Simulation summary

Within r²SCAN, monoclinic Ti5CO2N2 (C2/m) is found to have a volume of the conventional unit cell of 194.8 Å³ and a number of atoms in the cell of 20.
TlCdCrI6 (P312) was studied in LDA, where its volume of the conventional unit cell (9 atoms) equals 321.1 Å³.